DFT results

1. AgY₅ (space group C2/m, no. 12): r²SCAN E above hull 61 meV per atom, cohesive energy 3.96 eV/atom, electronic density of states at the Fermi level N(EF) 0.94 per eV per atom, bare Sommerfeld coefficient 13.26 mJ/(mol K²), volumetric mass density 5.03 g cm⁻³
2. Sc5Pd4Sn (space group P4/mmm): r²SCAN E above hull 44 meV per atom, cohesive energy 4.82 eV/atom, electronic density of states at the Fermi level N(EF) 0.64 per eV per atom, bare Sommerfeld coefficient 15.1 mJ/(mol K²), volumetric mass density 6.78 g cm⁻³, ΔHf (incl. SOC) -0.836 eV/atom
3. Zn₂Au₂MgSr (space group P3̄m1, no. 164): r²SCAN E above hull 0.0 meV per atom, cohesive energy 2.78 eV/atom, electronic density of states at the Fermi level N(EF) 0.41 per eV per atom, bare Sommerfeld coefficient 5.82 mJ/(mol K²), volumetric mass density 8.36 g cm⁻³, ΔHf (incl. SOC) -0.577 eV/atom
4. HfRh2Pt8 (space group C2/m): r²SCAN E above hull 41 meV per atom, cohesive energy 6.12 eV/atom, electronic density of states at the Fermi level N(EF) 1.04 per eV per atom, bare Sommerfeld coefficient 27.0 mJ/(mol K²), volumetric mass density 19.09 g cm⁻³, ΔHf (incl. SOC) -0.406 eV/atom
5. Ag₅SeO₆ (space group C2/m, no. 12): r²SCAN E above hull 81 meV per atom, cohesive energy 3.12 eV/atom, electronic density of states at the Fermi level N(EF) 0.26 per eV per atom, bare Sommerfeld coefficient 7.4 mJ/(mol K²), volumetric mass density 7.61 g cm⁻³
6. MoPd12Au3 (space group P4/mmm): r²SCAN E above hull 21 meV per atom, cohesive energy 4.14 eV/atom, electronic density of states at the Fermi level N(EF) 0.89 per eV per atom, bare Sommerfeld coefficient 33.4 mJ/(mol K²), volumetric mass density 13.26 g cm⁻³, ΔHf (incl. SOC) -0.077 eV/atom
7. Al₂RhRu (space group P4/mmm, no. 123): r²SCAN E above hull 17 meV per atom, cohesive energy 5.71 eV/atom, electronic density of states at the Fermi level N(EF) 0.36 per eV per atom, bare Sommerfeld coefficient 3.40 mJ/(mol K²), volumetric mass density 8.11 g cm⁻³
8. Pt₂LaSb₂ (space group P4/nmm, no. 129): r²SCAN E above hull 23 meV per atom, cohesive energy 5.06 eV/atom, electronic density of states at the Fermi level N(EF) 0.30 per eV per atom, bare Sommerfeld coefficient 3.60 mJ/(mol K²), volumetric mass density 11.14 g cm⁻³, ΔHf (incl. SOC) -0.948 eV/atom
9. Ir₂La₂Te (space group P6₃/mmc, no. 194): r2SCAN+rVV10 E above hull 3 meV per atom, cohesive energy 6.43 eV/atom, electronic density of states at the Fermi level N(EF) 0.27 per eV per atom, bare Sommerfeld coefficient 3.25 mJ/(mol K²), volumetric mass density 9.59 g cm⁻³, ΔHf (incl. SOC) -1.186 eV/atom
10. Sn₂PtNiMg₂Li₂ (space group P4̄m2, no. 115): r²SCAN E above hull 2 meV per atom, cohesive energy 3.45 eV/atom, electronic density of states at the Fermi level N(EF) 0.29 per eV per atom, bare Sommerfeld coefficient 5.44 mJ/(mol K²), volumetric mass density 7.17 g cm⁻³, ΔHf (incl. SOC) -0.512 eV/atom
11. Pt₂GdSi (space group Pnma, no. 62): r²SCAN E above hull 3 meV per atom, cohesive energy 6.21 eV/atom, electronic density of states at the Fermi level N(EF) 0.36 per eV per atom, bare Sommerfeld coefficient 3.40 mJ/(mol K²), volumetric mass density 13.47 g cm⁻³, ΔHf (incl. SOC) -1.170 eV/atom
12. Ru₇La₂B₈ (space group P4₂/m, no. 84): r²SCAN E above hull 0.0 meV per atom, cohesive energy 6.54 eV/atom, electronic density of states at the Fermi level N(EF) 0.11 per eV per atom, bare Sommerfeld coefficient 4.6 mJ/(mol K²), volumetric mass density 8.46 g cm⁻³
13. Sn₂PtSr₂ (space group C2/m, no. 12): r²SCAN E above hull 20 meV per atom, cohesive energy 4.02 eV/atom, electronic density of states at the Fermi level N(EF) 0.45 per eV per atom, bare Sommerfeld coefficient 5.30 mJ/(mol K²), volumetric mass density 7.03 g cm⁻³, ΔHf (incl. SOC) -0.848 eV/atom
14. GaCoNb₆ (space group Pm3̄, no. 200): r²SCAN E above hull 47 meV per atom, cohesive energy 5.90 eV/atom, electronic density of states at the Fermi level N(EF) 1.00 per eV per atom, bare Sommerfeld coefficient 18.96 mJ/(mol K²), volumetric mass density 8.51 g cm⁻³
15. GaCu₄Sr₂Si₃ (space group P4̄m2, no. 115): r²SCAN E above hull 57 meV per atom, cohesive energy 3.93 eV/atom, electronic density of states at the Fermi level N(EF) 0.39 per eV per atom, bare Sommerfeld coefficient 9.1 mJ/(mol K²), volumetric mass density 5.53 g cm⁻³
16. PdTeSe₄ (space group C2/m, no. 12): r2SCAN+rVV10 E above hull 57 meV per atom, cohesive energy 3.07 eV/atom, electronic density of states at the Fermi level N(EF) 0.10 per eV per atom, bare Sommerfeld coefficient 1.38 mJ/(mol K²), volumetric mass density 6.11 g cm⁻³, ΔHf (incl. SOC) -0.111 eV/atom
17. MnCa₆P₅ (space group P6₃/mcm, no. 193): r2SCAN+rVV10 E above hull 117 meV per atom, cohesive energy 4.04 eV/atom, electronic density of states at the Fermi level N(EF) 0.27 per eV per atom, bare Sommerfeld coefficient 7.8 mJ/(mol K²), volumetric mass density 2.31 g cm⁻³
18. Sc₂AsS (space group P6₃/mmc, no. 194): r²SCAN E above hull 35 meV per atom, cohesive energy 5.31 eV/atom, electronic density of states at the Fermi level N(EF) 0.47 per eV per atom, bare Sommerfeld coefficient 4.40 mJ/(mol K²), volumetric mass density 4.21 g cm⁻³
19. Sn₃MgBa₄O₁₂ (space group Im3̄m, no. 229): r²SCAN E above hull 85 meV per atom, cohesive energy 5.06 eV/atom, electronic density of states at the Fermi level N(EF) 0.51 per eV per atom, bare Sommerfeld coefficient 24.2 mJ/(mol K²), volumetric mass density 6.56 g cm⁻³, ΔHf (incl. SOC) -2.369 eV/atom
20. RuCu₂Cl₆ (space group R3̄, no. 148): r2SCAN+rVV10 E above hull 16 meV per atom, cohesive energy 3.30 eV/atom, electronic density of states at the Fermi level N(EF) 0.52 per eV per atom, bare Sommerfeld coefficient 11.16 mJ/(mol K²), volumetric mass density 3.95 g cm⁻³
21. V₂Ta₄Si₃C₃ (space group C2/c, no. 15): r²SCAN E above hull 89 meV per atom, cohesive energy 7.08 eV/atom, electronic density of states at the Fermi level N(EF) 0.45 per eV per atom, bare Sommerfeld coefficient 12.6 mJ/(mol K²), volumetric mass density 10.2 g cm⁻³, ΔHf (incl. SOC) -0.575 eV/atom
22. Sn₃PtSr₃ (space group C2/m, no. 12): r²SCAN E above hull 14 meV per atom, cohesive energy 3.82 eV/atom, electronic density of states at the Fermi level N(EF) 0.33 per eV per atom, bare Sommerfeld coefficient 5.53 mJ/(mol K²), volumetric mass density 6.37 g cm⁻³, ΔHf (incl. SOC) -0.833 eV/atom
23. ZnCuTe₂ (space group I4̄2d, no. 122): r2SCAN+rVV10 E above hull 51 meV per atom, cohesive energy 2.96 eV/atom, electronic density of states at the Fermi level N(EF) 0.63 per eV per atom, bare Sommerfeld coefficient 5.96 mJ/(mol K²), volumetric mass density 6.09 g cm⁻³, ΔHf (incl. SOC) -0.250 eV/atom
24. Rh₃ScSi₂ (space group Imma, no. 74): r²SCAN E above hull 35 meV per atom, cohesive energy 5.97 eV/atom, electronic density of states at the Fermi level N(EF) 0.19 per eV per atom, bare Sommerfeld coefficient 2.70 mJ/(mol K²), volumetric mass density 7.47 g cm⁻³
25. IrRu₂HfB (space group P4/mmm, no. 123): r²SCAN E above hull 4 meV per atom, cohesive energy 7.11 eV/atom, electronic density of states at the Fermi level N(EF) 0.26 per eV per atom, bare Sommerfeld coefficient 3.10 mJ/(mol K²), volumetric mass density 14.09 g cm⁻³, ΔHf (incl. SOC) -0.648 eV/atom
26. Np₂PaRb₃Te₆ (space group C2/m, no. 12): r2SCAN+rVV10 E above hull 10 meV per atom, cohesive energy 4.18 eV/atom, electronic density of states at the Fermi level N(EF) 0.48 per eV per atom, bare Sommerfeld coefficient 13.7 mJ/(mol K²), volumetric mass density 6.22 g cm⁻³, ΔHf (incl. SOC) -1.258 eV/atom
27. PdSrP (space group P2₁3, no. 198): r²SCAN E above hull 17 meV per atom, cohesive energy 4.19 eV/atom, electronic density of states at the Fermi level N(EF) 0.20 per eV per atom, bare Sommerfeld coefficient 1.38 mJ/(mol K²), volumetric mass density 5.64 g cm⁻³
28. Ti₃AlMg₂S₈ (space group R3̄m, no. 166): r²SCAN E above hull 69 meV per atom, cohesive energy 4.71 eV/atom, electronic density of states at the Fermi level N(EF) 0.22 per eV per atom, bare Sommerfeld coefficient 7.3 mJ/(mol K²), volumetric mass density 2.86 g cm⁻³
29. SnCuNi₂ (space group Fm3̄m, no. 225): r²SCAN E above hull 39 meV per atom, cohesive energy 4.21 eV/atom, electronic density of states at the Fermi level N(EF) 0.51 per eV per atom, bare Sommerfeld coefficient 4.76 mJ/(mol K²), volumetric mass density 9.61 g cm⁻³, ΔHf (incl. SOC) -0.094 eV/atom
30. Mn₃ScSi₂ (space group P6/mmm, no. 191): r²SCAN E above hull 89 meV per atom, cohesive energy 4.27 eV/atom, electronic density of states at the Fermi level N(EF) 0.43 per eV per atom, bare Sommerfeld coefficient 6.06 mJ/(mol K²), volumetric mass density 5.00 g cm⁻³
31. CuPdBa₃ (space group P2₁/m, no. 11): r²SCAN E above hull 61 meV per atom, cohesive energy 3.05 eV/atom, electronic density of states at the Fermi level N(EF) 0.62 per eV per atom, bare Sommerfeld coefficient 7.30 mJ/(mol K²), volumetric mass density 5.30 g cm⁻³
32. Nb₃Ga₂S₆ (space group R32, no. 155): r2SCAN+rVV10 E above hull 88 meV per atom, cohesive energy 5.13 eV/atom, electronic density of states at the Fermi level N(EF) 0.26 per eV per atom, bare Sommerfeld coefficient 6.6 mJ/(mol K²), volumetric mass density 4.49 g cm⁻³